DFT-PBE run on NpPdSn [No. 189] finished: magnetic moment = 4.06 μB per formula unit
DFT-r2SCAN run on SrNb3Sn5 [No. 191] finished: magnetic moment = 0.00 μB per formula unit
DFT-PBEsol run on Nb3Mo3CoAg [R3] (remark: another spin order may be lower) finished: magnetic moment = 1.39 μB per formula unit
optB86b-vdW run on CuGaCl4 [P-42c] finished: magnetic moment = 0.00 μB per formula unit
DFT-PBEsol run on Cu5NiCo2 [No. 139] (remark: another spin order may be lower) finished: magnetic moment = 3.52 μB per formula unit
r2SCAN+rVV10 run on LaMnSbO [No. 129] finished: magnetic moment = 0.00 μB per formula unit
r2SCAN+rVV10 run on SrLaO2Cl [No. 63] finished: magnetic moment = 0.00 μB per formula unit
r2SCAN+rVV10 run on SbTe2F6 [P-1] finished: magnetic moment = 0.00 μB per formula unit
DFT-r2SCAN run on Y3Co4Si4 [I-43m] finished: magnetic moment = 0.00 μB per formula unit
DFT-HSE06 run on AlGeTe3 [No. 162] finished: magnetic moment = 0.00 μB per formula unit
DFT-r2SCAN run on CsNaSn2 [No. 61] finished: magnetic moment = 0.00 μB per formula unit
DFT-r2SCAN run on Na3Mg2IrO6 [No. 12] finished: magnetic moment = 0.00 μB per formula unit
r2SCAN+U+rVV10 run on LiCoVO4 [No. 74] finished: magnetic moment = 0.00 μB per formula unit
DFT-r2SCAN run on Be31InPTe31 [P1] finished: magnetic moment = 0.00 μB per formula unit
DFT-r2SCAN run on LiCuTe [No. 129] finished: magnetic moment = 0.00 μB per formula unit
DFT-r2SCAN run on Ag2CdSnSe4 [No. 7] finished: magnetic moment = 0.00 μB per formula unit
DFT-r2SCAN run on HfZn3 [No. 166] finished: magnetic moment = 0.00 μB per formula unit
r2SCAN+U run on CrO(OH) [Pna21] (remark: the magnetic order is undecided) finished: magnetic moment = 3.0 μB per formula unit
DFT-r2SCAN run on SrPtAl [Pnma] finished: magnetic moment = 0.00 μB per formula unit
r2SCAN+U run on Li2NiGeO4 [No. 74] finished: magnetic moment = 0.00 μB per formula unit
DFT-r2SCAN run on Ac2MgRhO6 [No. 14] finished: magnetic moment = 1.0 μB per formula unit
DFT-PBEsol run on MgTi2N3 [No. 164] finished: magnetic moment = 0.00 μB per formula unit
r2SCAN+rVV10 run on MnNiSi [P4/nmm] finished: magnetic moment = 2.99 μB per formula unit
DFT-r2SCAN run on Mn2FeInN [No. 123] finished: magnetic moment = 0.00 μB per formula unit
r2SCAN+U run on TlFe2F7 [No. 26] finished: magnetic moment = 0.00 μB per formula unit
DFT-r2SCAN run on Ca3Pd4Ge4 [No. 217] finished: magnetic moment = 0.00 μB per formula unit
r2SCAN+U run on FeAlF6 [R-3] finished: magnetic moment = 0.00 μB per formula unit
DFT-r2SCAN run on CaNi2SiO6 [No. 9] finished: magnetic moment = 0.00 μB per formula unit
DFT-r2SCAN run on Dy3Al4 [No. 71] (remark: 4f moments left out; the magnetic order is undecided) finished: magnetic moment = 0.99 μB per formula unit
DFT-PBE run on HfNi2Al2 [No. 57] finished: magnetic moment = 0.00 μB per formula unit
vdW-DF-cx run on Bi2Ge3Te6 [No. 160] finished: magnetic moment = 0.00 μB per formula unit
DFT-PBEsol run on PtCoNi6 [No. 123] (remark: another spin order may be lower) finished: magnetic moment = 5.87 μB per formula unit